Calculated properties

SnMg$_3$K$_2$P$_4$ (C222)
functional: PET-OMat-S (machine-learned potential)
cell volume (Z = 2): 529.6 Å³